crystal  symmetry  theory  result
CsInTe2  C2/c  HSEsol  unit cell volume 2715 Å³; number of formula units Z 16
GeSiC2  #187  optB88-vdW  volume of the unit cell (4 atoms) 62.43 Å³; volume per atom 15.61 Å³
WTiTe4  #8  rVV10  unit-cell volume 321.5 Å³; number of atoms in the cell 12
Lu2ScAlO6  #87  SevenNet-0 (machine-learned potential)  unit-cell volume 221.5 Å³; number of atoms in the cell 20; volume per atom 11.08 Å³
Rb2PbMgCl6  #225  r2SCAN+rVV10  unit cell volume 1179 Å³; number of formula units Z 4
KBiSn2O6  #225  MACE-MPA-0 (machine-learned potential)  unit cell volume 539.2 Å³; number of atoms in the cell 40
RuIr  #164  MACE-MPA-0 (machine-learned potential)  conventional cell volume (4 atoms) 56.53 Å³
Cm2S3  #62  r2SCAN  volume of the conventional unit cell 459.2 Å³; number of atoms in the cell 20; volume per atom 22.96 Å³